We ran r2SCAN on KZr2O2N (P-6m2) and found that its volume of the unit cell is 161.4 Å³, its number of formula units Z is 2 and its volume per atom is 13.45 Å³.
When tetragonal NbKO₃ is calculated with PET-OMat-S (machine-learned potential), the unit cell volume is 68.64 Å³ and the number of atoms in the cell is 5.